Simulation summary

Within PBEsol, cubic RaSrMgMoO6 (F-43m) is found to have a unit cell volume (40 atoms) of 518.4 Å³.

Within PBEsol, tetragonal Ca2LuGeN (P4/mmm) is found to have a volume of the unit cell of 100.8 Å³ and a number of formula units Z of 1.

Within r2SCAN+rVV10, monoclinic ZrRuF8 (C2/c) is found to have a conventional cell volume (40 atoms) of 556.4 Å³ and a volume per atom of 13.91 Å³.

Within r2SCAN, rhombohedral LaAu4In3 (R-3m) is found to have a conventional cell volume (hexagonal axes, Z = 3) of 538.8 Å³.